Computed values

Li2W2O7 (space group P-1), holes / HSE06 with spin–orbit coupling (remark: The holes are so heavy that they may hop rather than move in bands, which the calculation assumes) / Seebeck coefficient at 600 K (doping 1e+18 per cm³) 802 μV/K / Seebeck coefficient at 600 K (doping 1e+19 per cm³) 604 μV/K / Seebeck coefficient at 600 K (doping 1e+20 per cm³) 405 μV/K / Seebeck coefficient at 600 K (doping 1e+21 per cm³) 207 μV/K
chalcopyrite SnCdSb₂, n-type carriers / r²SCAN with spin–orbit coupling (remark: The undoped crystal's own electrons and holes change the coefficient by 10 μV/K or more up to 10¹⁸ per cm³ at 300 K, up to 10¹⁹ at 600 K and up to 10¹⁹ at 900 K, and the second set's often at heavier doping and lower temperature too. Those values hang on the gap, and on giving electrons and holes the same relaxation time. r2SCAN usually makes a gap too narrow) / Seebeck coefficient at 600 K (doping 1e+18 per cm³) -108 μV/K / Seebeck coefficient at 600 K (doping 1e+19 per cm³) -173 μV/K / Seebeck coefficient at 600 K (doping 1e+20 per cm³) -144 μV/K
AgInSe₂ (silver indium diselenide) (space group R3m), holes / r²SCAN with spin–orbit coupling (remark: The undoped crystal's own electrons and holes change the coefficient by 10 μV/K or more up to 10²⁰ per cm³ at 300 K, up to 10²¹ at 600 K and up to 10²¹ at 900 K, and the second set's often at heavier doping and lower temperature too. Those values, of which some even have their sign reversed, hang on the overlap, and on giving electrons and holes the same relaxation time. r2SCAN can close a real gap. HSE06 gives these bands no gap) / Seebeck coefficient at 600 K (doping 1e+18 per cm³) -25 μV/K / Seebeck coefficient at 600 K (doping 1e+19 per cm³) -24 μV/K / Seebeck coefficient at 600 K (doping 1e+20 per cm³) -14 μV/K / Seebeck coefficient at 600 K (doping 1e+21 per cm³) 59 μV/K
Al₂SiO₄F₂ (space group Pnma), n-type carriers / HSE06 with spin–orbit coupling / Seebeck coefficient at 600 K (doping 1e+18 per cm³) -480 μV/K / Seebeck coefficient at 600 K (doping 1e+19 per cm³) -285 μV/K / Seebeck coefficient at 600 K (doping 1e+20 per cm³) -114 μV/K
WY₂Ba₃O₉ (space group P3̄m1), holes / r²SCAN with spin–orbit coupling / Seebeck coefficient at 600 K (doping 1e+18 per cm³) 794 μV/K / Seebeck coefficient at 600 K (doping 1e+19 per cm³) 596 μV/K / Seebeck coefficient at 600 K (doping 1e+20 per cm³) 400 μV/K / Seebeck coefficient at 600 K (doping 1e+21 per cm³) 220 μV/K
orthorhombic calcium hafnate, holes / HSE06 with spin–orbit coupling / Seebeck coefficient at 600 K (doping 1e+18 per cm³) 733 μV/K / Seebeck coefficient at 600 K (doping 1e+19 per cm³) 535 μV/K / Seebeck coefficient at 600 K (doping 1e+20 per cm³) 341 μV/K / Seebeck coefficient at 600 K (doping 1e+21 per cm³) 170 μV/K
MgS (magnesium sulphide) (space group R3m), holes / HSE06 with spin–orbit coupling / Seebeck coefficient at 600 K (doping 1e+18 per cm³) 705 μV/K / Seebeck coefficient at 600 K (doping 1e+19 per cm³) 507 μV/K / Seebeck coefficient at 600 K (doping 1e+20 per cm³) 318 μV/K / Seebeck coefficient at 600 K (doping 1e+21 per cm³) 172 μV/K
SbS (space group P3̄m1), n-type carriers / HSE06 with spin–orbit coupling / Seebeck coefficient at 600 K (doping 1e+18 per cm³) -34 μV/K / Seebeck coefficient at 600 K (doping 1e+19 per cm³) -40 μV/K / Seebeck coefficient at 600 K (doping 1e+20 per cm³) -43 μV/K
Ag2GaAlTe4 (space group I-4), holes / r²SCAN with spin–orbit coupling / Seebeck coefficient at 600 K (doping 1e+18 per cm³) 541 μV/K / Seebeck coefficient at 600 K (doping 1e+19 per cm³) 348 μV/K / Seebeck coefficient at 600 K (doping 1e+20 per cm³) 184 μV/K / Seebeck coefficient at 600 K (doping 1e+21 per cm³) 71 μV/K
KPO₂F₂ (potassium difluorophosphate) (space group Pnma), n-type carriers / HSE06 with spin–orbit coupling / Seebeck coefficient at 600 K (doping 1e+18 per cm³) -508 μV/K / Seebeck coefficient at 600 K (doping 1e+19 per cm³) -312 μV/K / Seebeck coefficient at 600 K (doping 1e+20 per cm³) -134 μV/K
arsenopyrite-type RuSbTe, n-type carriers / HSE06 with spin–orbit coupling / Seebeck coefficient at 600 K (doping 1e+18 per cm³) -763 μV/K / Seebeck coefficient at 600 K (doping 1e+19 per cm³) -565 μV/K / Seebeck coefficient at 600 K (doping 1e+20 per cm³) -367 μV/K / Seebeck coefficient at 600 K (doping 1e+21 per cm³) -176 μV/K
BaAs₂F₈ (space group C2/m), n-type carriers / r²SCAN with spin–orbit coupling / Seebeck coefficient at 600 K (doping 1e+18 per cm³) -718 μV/K / Seebeck coefficient at 600 K (doping 1e+19 per cm³) -520 μV/K / Seebeck coefficient at 600 K (doping 1e+20 per cm³) -323 μV/K / Seebeck coefficient at 600 K (doping 1e+21 per cm³) -133 μV/K
IrSbAs (space group P2₁/c), n-type carriers / r²SCAN with spin–orbit coupling (remark: The undoped crystal's own electrons and holes change the coefficient by 10 μV/K or more up to 10¹⁹ per cm³ at 900 K, and the second set's often at heavier doping and lower temperature too. Those values hang on the gap, and on giving electrons and holes the same relaxation time. r2SCAN usually makes a gap too narrow. HSE06 gives these bands a gap of 1.22 eV) / Seebeck coefficient at 600 K (doping 1e+18 per cm³) -667 μV/K / Seebeck coefficient at 600 K (doping 1e+19 per cm³) -473 μV/K / Seebeck coefficient at 600 K (doping 1e+20 per cm³) -299 μV/K / Seebeck coefficient at 600 K (doping 1e+21 per cm³) -157 μV/K
GaMgAg₂F₇ (space group Imma), n-type carriers / HSE06 with spin–orbit coupling / Seebeck coefficient at 600 K (doping 1e+18 per cm³) -505 μV/K / Seebeck coefficient at 600 K (doping 1e+19 per cm³) -309 μV/K / Seebeck coefficient at 600 K (doping 1e+20 per cm³) -132 μV/K
6H-SiC (space group P63mc), electrons / HSE06 with spin–orbit coupling / Seebeck coefficient at 600 K (doping 1e+18 per cm³) -631 μV/K / Seebeck coefficient at 600 K (doping 1e+19 per cm³) -433 μV/K / Seebeck coefficient at 600 K (doping 1e+20 per cm³) -238 μV/K / Seebeck coefficient at 600 K (doping 1e+21 per cm³) -77 μV/K
NiAs-type MgTe (space group P63/mmc), electrons / r²SCAN with spin–orbit coupling / Seebeck coefficient at 600 K (doping 1e+18 per cm³) -488 μV/K / Seebeck coefficient at 600 K (doping 1e+19 per cm³) -293 μV/K / Seebeck coefficient at 600 K (doping 1e+20 per cm³) -120 μV/K
Ca(BF4)2 (space group C2/m), electrons / r²SCAN with spin–orbit coupling / Seebeck coefficient at 600 K (doping 1e+18 per cm³) -548 μV/K / Seebeck coefficient at 600 K (doping 1e+19 per cm³) -351 μV/K / Seebeck coefficient at 600 K (doping 1e+20 per cm³) -167 μV/K / Seebeck coefficient at 600 K (doping 1e+21 per cm³) -46 μV/K
Na₂B₂O₄(OH)₄·6H₂O (space group P1̄), holes / r²SCAN with spin–orbit coupling (remark: The holes are so heavy that they may hop rather than move in bands, which the calculation assumes) / Seebeck coefficient at 600 K (doping 1e+18 per cm³) 770 μV/K / Seebeck coefficient at 600 K (doping 1e+19 per cm³) 571 μV/K / Seebeck coefficient at 600 K (doping 1e+20 per cm³) 372 μV/K / Seebeck coefficient at 600 K (doping 1e+21 per cm³) 164 μV/K
Ga₂In₆PdO₈ (space group Fm3̄m), n-type carriers / HSE06 with spin–orbit coupling / Seebeck coefficient at 600 K (doping 1e+18 per cm³) -382 μV/K / Seebeck coefficient at 600 K (doping 1e+19 per cm³) -194 μV/K / Seebeck coefficient at 600 K (doping 1e+20 per cm³) -67 μV/K
GeSb₂Te₄ (GST124) (space group R3m), holes / r²SCAN with spin–orbit coupling (remark: The undoped crystal's own electrons and holes change the coefficient by 10 μV/K or more up to 10¹⁹ per cm³ at 300 K, up to 10²⁰ at 600 K and up to 10²⁰ at 900 K, and the second set's often at heavier doping and lower temperature too. Those values hang on the overlap, and on giving electrons and holes the same relaxation time. r2SCAN can close a real gap. HSE06 gives these bands no gap) / Seebeck coefficient at 600 K (doping 1e+18 per cm³) 44 μV/K / Seebeck coefficient at 600 K (doping 1e+19 per cm³) 61 μV/K / Seebeck coefficient at 600 K (doping 1e+20 per cm³) 113 μV/K / Seebeck coefficient at 600 K (doping 1e+21 per cm³) 40 μV/K
Ca₃BO₃As (space group P6₃/mmc), holes / r²SCAN with spin–orbit coupling / Seebeck coefficient at 600 K (doping 1e+18 per cm³) 800 μV/K / Seebeck coefficient at 600 K (doping 1e+19 per cm³) 602 μV/K / Seebeck coefficient at 600 K (doping 1e+20 per cm³) 406 μV/K / Seebeck coefficient at 600 K (doping 1e+21 per cm³) 219 μV/K
InZnAsSe (space group R3m), holes / HSE06 with spin–orbit coupling / Seebeck coefficient at 600 K (doping 1e+18 per cm³) 493 μV/K / Seebeck coefficient at 600 K (doping 1e+19 per cm³) 303 μV/K / Seebeck coefficient at 600 K (doping 1e+20 per cm³) 154 μV/K / Seebeck coefficient at 600 K (doping 1e+21 per cm³) 62 μV/K
AuRbF₆ (space group R3̄), holes / r²SCAN with spin–orbit coupling (remark: The holes are so heavy that they may hop rather than move in bands, which the calculation assumes) / Seebeck coefficient at 600 K (doping 1e+18 per cm³) 851 μV/K / Seebeck coefficient at 600 K (doping 1e+19 per cm³) 652 μV/K / Seebeck coefficient at 600 K (doping 1e+20 per cm³) 454 μV/K / Seebeck coefficient at 600 K (doping 1e+21 per cm³) 251 μV/K
InPSe₃S (space group P1), holes / r²SCAN with spin–orbit coupling / Seebeck coefficient at 600 K (doping 1e+18 per cm³) 630 μV/K / Seebeck coefficient at 600 K (doping 1e+19 per cm³) 434 μV/K / Seebeck coefficient at 600 K (doping 1e+20 per cm³) 257 μV/K / Seebeck coefficient at 600 K (doping 1e+21 per cm³) 138 μV/K
YAsTe (space group Pnma), holes / r²SCAN with spin–orbit coupling (remark: The undoped crystal's own electrons and holes change the coefficient by 10 μV/K or more up to 10²¹ per cm³ at 300 K, up to 10²¹ at 600 K and up to 10²¹ at 900 K, and the second set's often at heavier doping and lower temperature too. Those values, of which some even have their sign reversed, hang on the overlap, and on giving electrons and holes the same relaxation time. r2SCAN can close a real gap. HSE06 gives these bands no gap) / Seebeck coefficient at 600 K (doping 1e+18 per cm³) -23 μV/K / Seebeck coefficient at 600 K (doping 1e+19 per cm³) -22 μV/K / Seebeck coefficient at 600 K (doping 1e+20 per cm³) -19 μV/K
LaPdSbO6 (space group P312), holes / HSE06 with spin–orbit coupling / Seebeck coefficient at 600 K (doping 1e+18 per cm³) 802 μV/K / Seebeck coefficient at 600 K (doping 1e+19 per cm³) 604 μV/K / Seebeck coefficient at 600 K (doping 1e+20 per cm³) 407 μV/K / Seebeck coefficient at 600 K (doping 1e+21 per cm³) 218 μV/K
cubic double perovskite MgSr₂TeO₆, holes / HSE06 with spin–orbit coupling / Seebeck coefficient at 600 K (doping 1e+18 per cm³) 797 μV/K / Seebeck coefficient at 600 K (doping 1e+19 per cm³) 599 μV/K / Seebeck coefficient at 600 K (doping 1e+20 per cm³) 401 μV/K / Seebeck coefficient at 600 K (doping 1e+21 per cm³) 208 μV/K
ordered In₂Se₀.₅S₂.₅ (space group Pmmn), n-type carriers / HSE06 with spin–orbit coupling / Seebeck coefficient at 600 K (doping 1e+18 per cm³) -344 μV/K / Seebeck coefficient at 600 K (doping 1e+19 per cm³) -162 μV/K / Seebeck coefficient at 600 K (doping 1e+20 per cm³) -51 μV/K
zircon-type LuVO4 (space group I41/amd), holes / r²SCAN with spin–orbit coupling (remark: The holes are so heavy that they may hop rather than move in bands, which the calculation assumes) / Seebeck coefficient at 600 K (doping 1e+18 per cm³) 890 μV/K / Seebeck coefficient at 600 K (doping 1e+19 per cm³) 692 μV/K / Seebeck coefficient at 600 K (doping 1e+20 per cm³) 493 μV/K / Seebeck coefficient at 600 K (doping 1e+21 per cm³) 298 μV/K
Be₃ZnO₄ (space group I4̄2m), holes / r²SCAN with spin–orbit coupling / Seebeck coefficient at 600 K (doping 1e+18 per cm³) 800 μV/K / Seebeck coefficient at 600 K (doping 1e+19 per cm³) 602 μV/K / Seebeck coefficient at 600 K (doping 1e+20 per cm³) 406 μV/K / Seebeck coefficient at 600 K (doping 1e+21 per cm³) 223 μV/K
delafossite CuInO2 (space group R-3m), electrons / HSE06 with spin–orbit coupling / Seebeck coefficient at 600 K (doping 1e+18 per cm³) -485 μV/K / Seebeck coefficient at 600 K (doping 1e+19 per cm³) -289 μV/K / Seebeck coefficient at 600 K (doping 1e+20 per cm³) -118 μV/K
Ca5As3F (space group I4/mcm), electrons / HSE06 with spin–orbit coupling / Seebeck coefficient at 600 K (doping 1e+18 per cm³) -546 μV/K / Seebeck coefficient at 600 K (doping 1e+19 per cm³) -357 μV/K / Seebeck coefficient at 600 K (doping 1e+20 per cm³) -206 μV/K / Seebeck coefficient at 600 K (doping 1e+21 per cm³) -77 μV/K